Q: What does GGA-PBEsol give for orthorhombic CeGa (Cmcm)?
A: The volume of the conventional unit cell (Z = 4) is 192.6 Å³.

Q: What does EAM (force field) give for rhombohedral CoNi₄Pd₈Pt₃ (R3m)?
A: The conventional cell volume (hexagonal axes) is 662.7 Å³, the number of formula units Z is 3 and the volume per atom is 13.81 Å³.

Q: What does GGA-PBEsol give for rhombohedral B₂O₆PbSi (R3̄)?
A: The unit cell volume (hexagonal axes, Z = 3) is 311.1 Å³.

Q: What does SevenNet-0 (machine-learned potential) give for monoclinic GeHfO₄ (C2/m)?
A: The unit cell volume is 314.5 Å³ and the number of atoms in the cell is 24.